Computed values

Q: What does DFT-PBEsol give for CaCu (space group #166)?
A: The volume of the conventional unit cell (hexagonal axes) is 308.6 Å³ and the number of atoms in the cell is 12.

Q: What does r²SCAN+rVV10 give for YSn$_{2}$TaN$_{4}$ (space group #12)?
A: The conventional cell volume is 269.8 Å³, the number of formula units Z is 2 and the volume per atom is 16.86 Å³.

Task: estimate the TM result for Ni$_{5}$GeAl (space group #123).
Answer: cell volume (7 atoms) 83.41 Å³ and volume per atom 11.92 Å³

Q: What does DFT-r2SCAN give for Pb2Ge7Si3 (space group P3m1)?
A: The unit cell volume is 296.6 Å³ and the number of formula units Z is 1.

Task: estimate the DFT-r2SCAN result for Ti$_{2}$Pd$_{2}$In (space group #127).
Answer: unit cell volume 169.5 Å³ and number of formula units Z 2

Task: estimate the DFT-r2SCAN result for K2MnF6 (space group P-3m1).
Answer: unit cell volume (9 atoms) 124.8 Å³

Q: What does r²SCAN+U give for K5Co2F12 (space group C2/m)?
A: The cell volume (38 atoms) is 616.7 Å³.

Task: estimate the Stillinger-Weber (force field) result for Cd2HgZn3S6 (space group P3m1).
Answer: conventional cell volume 266.4 Å³ and number of atoms in the cell 12